{"compound": "Ho₂MgSe₄ spinel", "method": "r2SCAN+rVV10", "remark": "4f levels left out", "gap slope with pressure [meV/GPa]": -26.5, "calculated gap slope with log volume [eV]": 1.58, "calculated least direct gap slope with log volume [eV]": 1.58, "hydrostatic bulk modulus [GPa]": 59.9}
{"compound": "ordered Mg₀.₅Zn₀.₅F₂", "space_group": "Pnc2", "method": "r²SCAN", "gap slope with pressure [meV/GPa]": 22.7, "calculated gap slope with log volume [eV]": -2.40, "calculated least direct gap slope with log volume [eV]": -2.31, "hydrostatic bulk modulus [GPa]": 106}
{"compound": "lithium niobite", "space_group": "P6₃/mmc", "method": "r²SCAN", "gap slope with pressure [meV/GPa]": 5.4, "calculated gap slope with log volume [eV]": -0.86, "calculated least direct gap slope with log volume [eV]": -0.86, "hydrostatic bulk modulus [GPa]": 158}
{"compound": "Ba₃Al₂P₄", "space_group": "Pnma", "method": "r2SCAN+rVV10", "gap slope with pressure [meV/GPa]": -20.0, "calculated gap slope with log volume [eV]": 0.94, "calculated least direct gap slope with log volume [eV]": 0.75, "hydrostatic bulk modulus [GPa]": 47.2}
{"compound": "C₂₂H₁₈Cl₂N₂Pd", "space_group": "P1̄", "method": "r2SCAN+rVV10", "gap slope with pressure [meV/GPa]": -38.3, "calculated gap slope with log volume [eV]": 0.38, "calculated least direct gap slope with log volume [eV]": 0.35, "hydrostatic bulk modulus [GPa]": 9.8}
{"compound": "TlNdSe₂", "space_group": "R3̄m", "method": "r2SCAN+rVV10", "remark": "4f levels left out", "gap slope with pressure [meV/GPa]": -120, "calculated gap slope with log volume [eV]": 5.16, "hydrostatic bulk modulus [GPa]": 43.0}
{"compound": "Nb₂Ir₂GaBi", "space_group": "I4̄2d", "method": "r²SCAN", "gap slope with pressure [meV/GPa]": -1.4, "calculated gap slope with log volume [eV]": 0.24, "calculated least direct gap slope with log volume [eV]": 0.24, "hydrostatic bulk modulus [GPa]": 177}
{"compound": "Sr₃GeO", "space_group": "Imma", "method": "r2SCAN+rVV10", "gap slope with pressure [meV/GPa]": -29.9, "calculated gap slope with log volume [eV]": 1.56, "calculated least direct gap slope with log volume [eV]": 1.56, "hydrostatic bulk modulus [GPa]": 52.0}
{"compound": "PMW", "space_group": "Pnma", "method": "r²SCAN", "gap slope with pressure [meV/GPa]": -10.4, "calculated gap slope with log volume [eV]": 1.00, "calculated least direct gap slope with log volume [eV]": 1.00, "hydrostatic bulk modulus [GPa]": 95.6}
{"compound": "Si2BAs", "space_group": "I-42d", "method": "r²SCAN", "gap slope with pressure [meV/GPa]": -15.7, "calculated gap slope with log volume [eV]": 1.78, "calculated least direct gap slope with log volume [eV]": 1.78, "hydrostatic bulk modulus [GPa]": 113}
{"compound": "PdBr2", "space_group": "C2/c", "method": "r2SCAN+rVV10", "gap slope with pressure [meV/GPa]": -84.1, "calculated gap slope with log volume [eV]": 1.28, "calculated least direct gap slope with log volume [eV]": 0.82, "hydrostatic bulk modulus [GPa]": 15.2}